First-principles data

When Ba<sub>2</sub>SbCl [No. 225] is calculated with r²SCAN+rVV10, the unit-cell volume (16 atoms) is 551.4 Å³. We ran DFT (PBEsol) on Th3P4-type Nd<sub>3</sub>Te<sub>4</sub> and found that its unit-cell volume is 826.3 Å³ and its number of formula units Z is 4. When CdZnTe2 [I-42d] is calculated with DFT (PBEsol), the unit-cell volume is 495.7 Å³ and the number of formula units Z is 4. When Sn<sub>2</sub>Ni [No. 140] is calculated with hybrid DFT (HSE06), the unit-cell volume (12 atoms) is 223.8 Å³. When Zn3TaVO8 [Cmc21] is calculated with DFT (PBEsol), the unit-cell volume (Z = 4) is 601.9 Å³. When Li4SrAs2 [R-3m] is calculated with DFT (PBEsol), the unit-cell volume (hexagonal axes, Z = 3) is 393.1 Å³. When TiMn<sub>2</sub>Ba<sub>4</sub>SbO<sub>11</sub> [No. 109] is calculated with DFT (r2SCAN), the unit-cell volume is 1066 Å³ and the number of formula units Z is 4. When Ti3Co3Ge2Si [P-6] is calculated with optB88-vdW, the unit-cell volume is 122.5 Å³ and the number of atoms in the cell is 9. When GaSr<sub>3</sub>N<sub>3</sub> [No. 176] is calculated with r²SCAN+rVV10, the unit-cell volume is 265.0 Å³ and the number of atoms in the cell is 14. We ran rigid-ion Morse (force field) on Ti<sub>2</sub>GeSiO<sub>8</sub> [No. 12] and found that its unit-cell volume is 231.6 Å³ and its number of formula units Z is 2. We ran DFT (r2SCAN) on VNb<sub>2</sub>Si<sub>2</sub> [No. 127] and found that its unit-cell volume (Z = 2) is 150.5 Å³. When ZnMgTe<sub>2</sub> [No. 160] is calculated with DFT (LDA), the unit-cell volume (hexagonal axes) is 354.6 Å³, the number of formula units Z is 3 and the volume per atom is 29.55 Å³. When ZrIrBi [F-43m] is calculated with DFT (PBEsol), the unit-cell volume (12 atoms) is 262.7 Å³. We ran optB86b-vdW on Pt<sub>4</sub>Os [No. 166] and found that its unit-cell volume (hexagonal axes) is 226.5 Å³, its number of atoms in the cell is 15 and its volume per atom is 15.10 Å³. We ran r²SCAN+rVV10 on WFe<sub>2</sub>Cu<sub>2</sub>S<sub>5</sub> [No. 14] and found that its unit-cell volume (80 atoms) is 1349 Å³ and its volume per atom is 16.86 Å³. When Sn<sub>2</sub>Au<sub>3</sub>Mg<sub>8</sub> [No. 65] is calculated with DFT (r2SCAN), the unit-cell volume (Z = 2) is 579.1 Å³. We ran DFT (PBEsol) on SnPdAu<sub>2</sub> [No. 187] and found that its unit-cell volume is 80.89 Å³ and its number of atoms in the cell is 4. When SbN<sub>2</sub>Se<sub>2</sub> [No. 12] is calculated with rVV10, the unit-cell volume (10 atoms) is 260.0 Å³. When Ti<sub>2</sub>HfS<sub>2</sub>Se<sub>4</sub> [No. 156] is calculated with r²SCAN+D3(BJ), the unit-cell volume is 198.1 Å³ and the number of atoms in the cell is 9. We ran hybrid DFT (HSE06) on PdTa<sub>8</sub> [No. 139] and found that its unit-cell volume (18 atoms) is 318.1 Å³. We ran MACE-MPA-0 (machine-learned potential) on CoCdC<sub>4</sub>N<sub>4</sub>Se<sub>4</sub> [No. 82] (remark: doubtful: it relaxed to a cell whose proportions differ from the given one's by over 8%) and found that its unit-cell volume is 729.9 Å³, its number of atoms in the cell is 28 and its volume per atom is 26.07 Å³. When Sc<sub>2</sub>Se<sub>2</sub>Te [No. 71] is calculated with DFT (PBEsol), the unit-cell volume (Z = 2) is 257.7 Å³ and the volume per atom is 25.77 Å³. We ran DFT (r2SCAN) on A15 PtNb<sub>3</sub> and found that its unit-cell volume (Z = 2) is 138.2 Å³. We ran PBEsol+SOC on VMo [Fd-3m] and found that its unit-cell volume (16 atoms) is 225.7 Å³ and its volume per atom is 14.11 Å³. When PbSr<sub>4</sub>O<sub>6</sub> [No. 167] is calculated with DFT (r2SCAN), the unit-cell volume (hexagonal axes) is 1065 Å³, the number of atoms in the cell is 66 and the volume per atom is 16.14 Å³. When ZnAgSH [No. 166] is calculated with MS0, the unit-cell volume (hexagonal axes) is 372.7 Å³ and the number of atoms in the cell is 24. We ran HISS on AlPtV [No. 216] and found that its unit-cell volume is 197.3 Å³, its number of atoms in the cell is 12 and its volume per atom is 16.44 Å³. When K2Na2VMo3O12 [P4mm] is calculated with DFT (r2SCAN), the unit-cell volume (20 atoms) is 230.4 Å³. We ran DFT (r2SCAN) on BaMnGa2Ge [P4/mmm] and found that its unit-cell volume (Z = 1) is 110.5 Å³. When 2H-GaSb is calculated with PET-OMat-S (machine-learned potential), the unit-cell volume (4 atoms) is 120.1 Å³ and the volume per atom is 30.04 Å³. We ran EAM (force field) on Pt [No. 229] and found that its unit-cell volume (2 atoms) is 30.19 Å³. We ran PET-OMat-S (machine-learned potential) on Co2Si [Pnma] and found that its unit-cell volume is 127.8 Å³ and its number of formula units Z is 4.